DFT results

## Y3Mg3AgAu2 (#189)
r2SCAN results
heat of formation: -0.6 eV per atom

## rutile-type OsO2
vdW-DF-cx results
spin moment of osmium: 0.00 Bohr magnetons

## KMgBO3 (#198)
r2SCAN results
electronic part of the relative permittivity at the r²SCAN level: 2.37

## La2Co2SnSi (P4mm)
PBEsol+DMFT results
maximum PM-phase persistent d-shell moment: 0.689 Bohr magnetons
largest instantaneous d-shell magnetic moment: 1.534 Bohr magnetons
QP mass enhancement: 2.278